DFT results

Compound; Space group; Case; Method; Remark; Result
CaAgGaF6; P-31c; free carriers (electrons); HSE06 + SOC; -; "S (300 K, doping 1e+18 cm⁻³) -416 uV/K; S (300 K, doping 1e+19 cm⁻³) -223 uV/K; S (300 K, doping 1e+20 cm⁻³) -71 uV/K"
AsS2; P-1; free carriers (electrons); r²SCAN + SOC; -; "S (300 K, doping 1e+18 cm⁻³) -601 uV/K; S (300 K, doping 1e+19 cm⁻³) -404 uV/K; S (300 K, doping 1e+20 cm⁻³) -218 uV/K; S (300 K, doping 1e+21 cm⁻³) -74 uV/K"
Ba2Ge; Pnma; holes in the valence band; HSE06 + SOC; -; "S (300 K, doping 1e+18 cm⁻³) 421 uV/K; S (300 K, doping 1e+19 cm⁻³) 229 uV/K; S (300 K, doping 1e+20 cm⁻³) 78 uV/K; S (300 K, doping 1e+21 cm⁻³) 56 uV/K"
GaAl2Sb3; Cc; holes; r²SCAN + SOC; The undoped crystal's own electrons and holes change the coefficient by 10 μV/K or more up to 10¹⁸ per cm³ at 900 K, and the second set's often at heavier doping and lower temperature too. Those values hang on the gap, and on giving electrons and holes the same relaxation time. r2SCAN usually makes a gap too narrow. HSE06 gives these bands a gap of 1.35 eV; "S (300 K, doping 1e+18 cm⁻³) 418 uV/K; S (300 K, doping 1e+19 cm⁻³) 227 uV/K; S (300 K, doping 1e+20 cm⁻³) 81 uV/K; S (300 K, doping 1e+21 cm⁻³) 28 uV/K"
CdP4; P21/c; free carriers (electrons); HSE06 + SOC; -; "S (300 K, doping 1e+18 cm⁻³) -475 uV/K; S (300 K, doping 1e+19 cm⁻³) -281 uV/K; S (300 K, doping 1e+20 cm⁻³) -122 uV/K; S (300 K, doping 1e+21 cm⁻³) -33 uV/K"
Sr4Zn3F14; P-62m; free carriers (electrons); HSE06 + SOC; -; "S (300 K, doping 1e+18 cm⁻³) -418 uV/K; S (300 K, doping 1e+19 cm⁻³) -227 uV/K; S (300 K, doping 1e+20 cm⁻³) -76 uV/K"
AgAlTeSe; Cc; electrons; r²SCAN + SOC; -; "S (300 K, doping 1e+18 cm⁻³) -254 uV/K; S (300 K, doping 1e+19 cm⁻³) -94 uV/K; S (300 K, doping 1e+20 cm⁻³) -25 uV/K"
BaVO2(AsO4); P21/c; holes in the valence band; r²SCAN + SOC; -; "S (300 K, doping 1e+18 cm⁻³) 707 uV/K; S (300 K, doping 1e+19 cm⁻³) 509 uV/K; S (300 K, doping 1e+20 cm⁻³) 311 uV/K; S (300 K, doping 1e+21 cm⁻³) 115 uV/K"
CsCuS4; P212121; free carriers (electrons); HSE06 + SOC; -; "S (300 K, doping 1e+18 cm⁻³) -740 uV/K; S (300 K, doping 1e+19 cm⁻³) -541 uV/K; S (300 K, doping 1e+20 cm⁻³) -342 uV/K; S (300 K, doping 1e+21 cm⁻³) -133 uV/K"
rhombohedral AgBiSe2; R-3m; electrons; r²SCAN + SOC; The undoped crystal's own electrons and holes change the coefficient by 10 μV/K or more up to 10¹⁸ per cm³ at 300 K, up to 10¹⁹ at 600 K and up to 10²⁰ at 900 K, and the second set's often at heavier doping and lower temperature too. Those values, of which some even have their sign reversed, hang on the gap, and on giving electrons and holes the same relaxation time. r2SCAN usually makes a gap too narrow. HSE06 gives these bands a gap of 0.38 eV; "S (300 K, doping 1e+18 cm⁻³) -337 uV/K; S (300 K, doping 1e+19 cm⁻³) -207 uV/K; S (300 K, doping 1e+20 cm⁻³) -79 uV/K; S (300 K, doping 1e+21 cm⁻³) -36 uV/K"
Ge(SeO3)2; P21/c; holes; r²SCAN + SOC; The holes are so heavy that they may hop rather than move in bands, which the calculation assumes; "S (300 K, doping 1e+18 cm⁻³) 757 uV/K; S (300 K, doping 1e+19 cm⁻³) 559 uV/K; S (300 K, doping 1e+20 cm⁻³) 362 uV/K; S (300 K, doping 1e+21 cm⁻³) 175 uV/K"
ZrOTe; P4/nmm; free carriers (electrons); HSE06 + SOC; -; "S (300 K, doping 1e+18 cm⁻³) -639 uV/K; S (300 K, doping 1e+19 cm⁻³) -441 uV/K; S (300 K, doping 1e+20 cm⁻³) -249 uV/K; S (300 K, doping 1e+21 cm⁻³) -94 uV/K"